DFT results

Formula, Space group, Case, Functional, Remark, Result
Fddd Ag2SeO4(011) on I-42d AgInSe2(110), -, -, r2SCAN+rVV10, -, work of separation 0.731 J/m²; minimum interfacial distance 2.13 Å; potential step due to the interface dipole 0.372 eV
Fe6CoPt2, No. 139, "double counting: fixed, bands: r2scan, kelvin: 600", r2SCAN+DMFT at 600 K with a fixed double counting, -, "DMFT magnetic-ion character of the band-edge states (lesser of the two edge values, 0 if there is no gap or a broad band defines it) 0.00 %; DMFT average long-lived local moment per Fe atom 2.27 μB"
Rb3UI2Br6, C2/m, -, r2SCAN+U, -, calculated band gap Eg 0.77 eV
Nb2CAs MAX phase, No. 194, -, HSE06+D3, -, G (polycrystalline average) 158 GPa; aggregate Young's modulus 393 GPa; isotropic Poisson's ratio 0.239; single-crystal elastic constant C11 411 GPa; single-crystal elastic constant C12 127 GPa; single-crystal elastic constant C13 191 GPa
C16H10F2O3, No. 2, -, r2SCAN+rVV10, -, number of 2p electrons per fluorine atom in filled states 5.2; centre of gravity of the occupied F 2p states with respect to the top of the valence band -6.18 eV
LaMgSn6, No. 123, -, DFT-r2SCAN, -, total DOS at the Fermi energy calculated with SOC 0.50 per eV per atom
Rb2SiOSe2, No. 12, -, r2SCAN+rVV10, -, E_f -1.64 eV atom⁻¹
CaCdSn, No. 189, -, HSE06+SOC, -, Seebeck coefficient S of the undoped material at 300 K -78 μV K⁻¹; Seebeck coefficient S of the undoped material at 600 K -90 μV K⁻¹; Seebeck coefficient S of the undoped material at 900 K -87 μV K⁻¹
Na2Pt(BO3)2, No. 148, -, DFT-r2SCAN, -, energy above the convex hull 11 meV per atom; cohesive energy per atom 5.32 eV atom⁻¹; density 5.30 g/cc; SOC-corrected formation energy -1.944 eV atom⁻¹
Y2GaSbO7, No. 74, -, DFT-r2SCAN, -, energy offset between the first and second valence bands 0.20 eV
Rb3K9SiTe3F10, No. 155, -, DD-RSH-CAM, -, calculated Eg (DD-RSH-CAM) 4.80 eV
InGa3Al4N2P6, No. 8, +3.6% shear strain between [100] and [010], DFT-PBEsol, -, strain energy 2.597 meV per atom; shear stress σs 1.239 GPa
MgTi4N5, I4/m, -, DFT-r2SCAN, -, density 5.00 g/cc; energy relative to competing phases -2 meV per atom; cohesive energy per atom 6.25 eV atom⁻¹; DOS at EF 0.26 per eV per atom
BaDy2O4, Pnma, -, DFT-r2SCAN, -, vibrational free energy F_vib at T = 50 K 49 meV per atom; vibrational free energy F_vib at T = 100 K 46 meV per atom; vibrational free energy F_vib at T = 200 K 33 meV per atom; vibrational free energy F_vib at T = 298 K 11 meV per atom; vibrational free energy F_vib at T = 600 K -96 meV per atom; vibrational free energy F_vib at T = 1000 K -295 meV per atom
Ti2Fe4Al3, No. 164, -, DFT-r2SCAN, -, average volume per atom 12.6 Å3/atom
ilmenite-type manganese metastannate, -, Sn-119 Moessbauer spectrometry, DFT-r2SCAN, -, Sn isomer shift δ (vs. CaSnO3 or SnO2) 0.26 mm/s; Mössbauer quadrupole splitting of tin -0.36 mm/s; EFG Vzz (Sn) 4.29 ×10²¹ V/m²; quadrupole asymmetry parameter for tin 0.00
AgScTe2, No. 186, "temperature: 900, bands: hse06, carriers: holes, doping: 19", "AMSET without the carriers' screening of phonons (r2SCAN's bands fitted to HSE06's, with spin-orbit coupling)", -, "μp at 900 K from AMSET 40 cm² V⁻¹ s⁻¹; AMSET-calculated p-type mobility at 900 K along the axis with the second-highest mobility 51 cm² V⁻¹ s⁻¹; Fröhlich scattering fraction for holes in the impurity-free crystal at 900 K 97 %; 1/τ_POP (holes, pure crystal, 900 K) 121.7 per ps; AMSET-calculated mobility at 900 K for a hole concentration of 10¹⁹ cm⁻³ 35 cm² V⁻¹ s⁻¹; p-type conductivity at p = 10¹⁹ cm⁻³ and 900 K (AMSET) 56 S/cm"
BiSbO3, No. 148, -, r2SCAN+rVV10, -, energy above the convex hull 137 meV per atom; cohesive energy per atom 4.08 eV atom⁻¹; density 8.05 g/cc; SOC-corrected formation energy -1.203 eV atom⁻¹
La2NiCu5, No. 63, -, DFT-r2SCAN, -, average volume per atom 17.8 Å3/atom
BaHf2As2, No. 139, -, DFT-PBEsol, -, lowest optical-branch frequency at the BZ center (negative for an imaginary mode) 72.21 cm^-1; ab-plane electron-phonon resistivity at 300 K 35.68 uOhm cm; phonon contribution to the c-axis resistivity at 300 K 64.16 uOhm cm; electron-phonon coupling parameter 0.616; average distance an electron travels between collisions at 300 K 3.722 nm
Ba3CuU2S9, No. 8, -, DFT-HSE06, -, calculated Eg^dir 1.34 eV
BaMn(AsO4)2, No. 12, at 600 K, r2SCAN+U, -, phonon frequency at which cumulative κ_lat reaches 50% of the total 144 cm^-1; phonon frequency at which cumulative κ_lat reaches 90% of the total 479 cm^-1
NbPtZn, P63/mmc, -, DFT-r2SCAN, -, imaginary part of the interband dielectric function at 3 eV 15; imaginary part of the interband dielectric function at 5 eV 12
CaZr4Zn5, No. 123, "(101) facet, 9.9 Å film", DFT-r2SCAN, -, mean density of states in a window of roughly ±0.2 eV centred on EF 0.812 states/eV per atom
PdPuI6, No. 12, -, r2SCAN+rVV10, -, energy above the convex hull 64 meV per atom; cohesive energy per atom 2.86 eV atom⁻¹; density 5.93 g/cc; SOC-corrected formation energy -0.746 eV atom⁻¹
CuScZrS4, No. 74, -, DFT-r2SCAN, -, DOS-weighted average phonon frequency ωav 213 cm^-1; Debye temperature from the mean lattice vibrational frequency 409 K; widest gap in the phonon density of states 0 cm^-1; phonon zero-point energy EZP 39.7 meV per atom; specific heat at constant volume at 298 K 0.482 J g⁻¹ K⁻¹
Be2Sn2As3P, C2, -, DFT-r2SCAN, signs depend on the cell's orientation, electro-optic coefficient r63 0.33 pm/V; electro-optic coefficient r22 0.00 pm/V
BaPtSb, No. 187, -, r2SCAN+rVV10, -, EFG Vzz (Ba) -6.85 ×10²¹ V/m²; quadrupole asymmetry parameter for barium 0.00; abs(CQ) for Ba 39.1 MHz; highest ν_NQR(Ba) 19.5 MHz; EFG Vzz (Sb) -14.0 ×10²¹ V/m²; quadrupole asymmetry parameter for antimony 0.00
InTi4Se8, No. 216, -, DFT-r2SCAN, -, average net Bader charge per In atom 1.15 e; average net Bader charge per Ti atom 1.65 e; average net Bader charge per Se atom -0.97 e
NiCr2Se4, No. 12, at 300 K, DFT-r2SCAN, -, cubic force at classical thermal amplitudes (% of harmonic) 18; percentage contribution of four-phonon processes to the scattering of heat-carrying phonons 8; percentage contribution of tunneling to thermal conductivity 3
LiAgV2O4F4, No. 13, -, r2SCAN+SOC, "The holes are so heavy that they may hop rather than move in bands, which the calculation assumes", Seebeck coefficient S of the undoped material at 900 K -248 μV K⁻¹
Sr2CaP4, Fdd2, holes, HSE06+SOC, -, thermoelectric power at 300 K and a carrier density of 1e+18 cm⁻³ 664 μV K⁻¹; thermoelectric power at 300 K and a carrier density of 1e+19 cm⁻³ 466 μV K⁻¹; thermoelectric power at 300 K and a carrier density of 1e+20 cm⁻³ 270 μV K⁻¹; thermoelectric power at 300 K and a carrier density of 1e+21 cm⁻³ 85 μV K⁻¹